DFT results

DFT-PBEsol gives Lu₄PN₃ [Pm-3m, cubic] a unit cell volume (Z = 1) of 118.8 Å³ and a volume per atom of 14.85 Å³.